Calculated properties

When Ba3SnS4 in No. 221 is calculated with PBE, the unit-cell volume (Z = 1) is 250.9 Å³ and the volume per atom is 31.36 Å³.
When Ag2Cu in I4/mmm is calculated with r2SCAN, the unit-cell volume (Z = 2) is 92.19 Å³.
When ScCoNiGe2 in No. 119 is calculated with PBEsol, the unit-cell volume (Z = 2) is 145.0 Å³.
When HfMn2Cu in No. 123 is calculated with PET-OMat-S (machine-learned potential), the unit-cell volume is 57.89 Å³ and the number of atoms in the cell is 4.
We ran PET-OMAD-S (machine-learned potential) on Rh2PtIn in No. 139 and found that its unit-cell volume is 121.2 Å³ and its number of atoms in the cell is 8.
When SnGe3S2Se6 in No. 6 is calculated with r2SCAN+D3(BJ), the unit-cell volume is 276.5 Å³, the number of formula units Z is 1 and the volume per atom is 23.04 Å³.
When Ti5Be2B4 in Imm2 is calculated with r2SCAN, the unit-cell volume is 239.8 Å³ and the number of atoms in the cell is 22.
When MgZn2P2 in No. 164 is calculated with LAK, the unit-cell volume is 88.50 Å³, the number of atoms in the cell is 5 and the volume per atom is 17.70 Å³.
We ran r2SCAN on ordered Mg0.5Cd0.5GeP2 in No. 82 and found that its unit-cell volume (16 atoms) is 355.8 Å³ and its volume per atom is 22.24 Å³.
When Fe2Pt3Ni2 in No. 12 is calculated with HSE06 (remark: doubtful), the unit-cell volume is 192.2 Å³ and the number of atoms in the cell is 14.
We ran r2SCAN on Th3RuPt2Al3 in P-62c and found that its unit-cell volume is 376.9 Å³, its number of formula units Z is 2 and its volume per atom is 20.94 Å³.
When In4AlAsSb4 in No. 160 is calculated with PET-OMAD-S (machine-learned potential), the unit-cell volume (hexagonal axes) is 964.9 Å³, the number of formula units Z is 3 and the volume per atom is 32.16 Å³.
When W2Mo in No. 69 is calculated with PET-OMat-S (machine-learned potential), the unit-cell volume is 192.6 Å³, the number of formula units Z is 4 and the volume per atom is 16.05 Å³.
We ran r2SCAN on Pb3Sn2HgSe6 in C2/m and found that its unit-cell volume (Z = 2) is 671.9 Å³.
We ran r2SCAN on Ac2MgSiN4 in No. 11 and found that its unit-cell volume (Z = 2) is 239.0 Å³.
When Mg8Al3 in P-1 is calculated with r2SCAN, the unit-cell volume is 464.2 Å³ and the number of formula units Z is 2.
When RbKInF5 in No. 47 is calculated with r2SCAN+D3(BJ)-ATM, the unit-cell volume is 158.5 Å³ and the number of atoms in the cell is 8.
When CaLaFe2C2 in No. 74 is calculated with r2SCAN, the unit-cell volume is 396.2 Å³ and the number of formula units Z is 4.
When Mn4Co3Pt in No. 123 is calculated with PET-OMat-S (machine-learned potential), the unit-cell volume (8 atoms) is 100.3 Å³.
We ran PBEsol+D3(BJ) on C10H6Cl2N2S2 in No. 2 and found that its unit-cell volume is 501.0 Å³ and its number of atoms in the cell is 44.
When AuHg2GaTe4 in No. 121 is calculated with r2SCAN, the unit-cell volume (Z = 2) is 523.1 Å³.
When NaTlCr2Cl6 in No. 146 is calculated with r2SCAN+rVV10, the unit-cell volume (hexagonal axes, Z = 3) is 687.0 Å³.
When PdPt2Ni3Si6 in P4mm is calculated with SevenNet-l3i5 (machine-learned potential), the unit-cell volume (12 atoms) is 157.2 Å³.
We ran WC on zircon-type hafnium silicate and found that its unit-cell volume (24 atoms) is 257.1 Å³ and its volume per atom is 10.71 Å³.